r²SCAN run on PdAu2Zn6 (C2/m) finished: unit cell volume (Z = 2) = 264.6 Å³, volume per atom = 14.70 Å³
PBEsol run on YGaF6 (Fm-3m) finished: unit cell volume = 532.6 Å³, number of formula units Z = 4, volume per atom = 16.64 Å³
LDA run on NaIn2I3 (Immm) finished: unit cell volume (12 atoms) = 425.0 Å³
LDA run on TiSiC2 (R3m) finished: unit cell volume (hexagonal axes) = 136.0 Å³, number of formula units Z = 3
PET-OMat-S (machine-learned potential) run on Fe2CoNi (P4/mmm) finished: unit cell volume (4 atoms) = 45.79 Å³, volume per atom = 11.45 Å³
r²SCAN run on Cd8SnSiGe2 (I4/mmm) finished: unit cell volume = 571.6 Å³, number of formula units Z = 2, volume per atom = 23.82 Å³
LDA run on ZnSnGe2O4 (Cm) finished: unit cell volume = 204.6 Å³, number of formula units Z = 2, volume per atom = 12.79 Å³
PBEsol run on Lu3Si (Pm-3m) finished: unit cell volume (Z = 1) = 87.92 Å³
PET-OMAD-S (machine-learned potential) run on YAlGe (Cmcm) finished: unit cell volume (Z = 4) = 237.6 Å³
r²SCAN+U run on Cu3Ta7O19 (P2_1/m) finished: unit cell volume = 682.1 Å³, number of atoms in the cell = 58
PBEsol run on RuPdNi2B2 (Fmm2) finished: unit cell volume (24 atoms) = 239.3 Å³
HSE06 run on LaTi2CoPd (I4mm) finished: unit cell volume (Z = 2) = 190.9 Å³
GFN1-xTB (tight binding) run on Sn5Si2C (P3m1) finished: unit cell volume (Z = 1) = 202.9 Å³
PET-OMat-S (machine-learned potential) run on NbTaSi2 (P4/mmm) finished: unit cell volume = 68.84 Å³, number of atoms in the cell = 4
r²SCAN+rVV10+SOC run on Li2SnI6 (R-3) finished: unit cell volume (hexagonal axes, Z = 3) = 924.5 Å³
WC run on Cs3AgTe (P6_3/m) finished: unit cell volume (10 atoms) = 444.8 Å³
GFN1-xTB (tight binding) run on zinc-blende CuI finished: unit cell volume (Z = 4) = 237.4 Å³
r²SCAN+rVV10 run on K6BaP8O20 (P-1) finished: unit cell volume = 601.0 Å³, number of formula units Z = 1
HSE06 run on matlockite-type YOCl finished: unit cell volume = 101.5 Å³, number of atoms in the cell = 6
HSE06+D3 run on CsNbSBr4 (C2) finished: unit cell volume = 438.5 Å³, number of atoms in the cell = 14
r²SCAN run on In3AsSb2 (I-4m2) finished: unit cell volume (12 atoms) = 391.8 Å³, volume per atom = 32.65 Å³
r²SCAN run on Sr2LaSi4 (Immm) finished: unit cell volume (14 atoms) = 346.6 Å³
PBEsol run on Ti6Ga2C (Fm-3m) finished: unit cell volume (36 atoms) = 531.9 Å³, volume per atom = 14.77 Å³
SevenNet-0 (machine-learned potential) run on Ba2LaVO6 (C2/m) finished: unit cell volume (20 atoms) = 312.4 Å³